{"formula": "Co₂FeSc", "sg": "Fm3̄m, no. 225", "xc": "r2SCAN", "unit cell volume (16 atoms) [Å³]": 212.3, "volume per atom [Å³]": 13.27}
{"formula": "Be₇Cu₁₆KSi₈Te₃₁Br", "sg": "Cm, no. 8", "xc": "HSEsol", "unit cell volume (Z = 2) [Å³]": 3199}